Computed values

PbGeTeO6 in P312 was studied in HSE06, where its total magnetic moment per formula unit equals 0.00 μB.

NaLaRu2O6 in P4/mmm was studied in GGA-PBE (remark: another spin order may be lower), where its magnetic moment equals 1.16 μB per formula unit.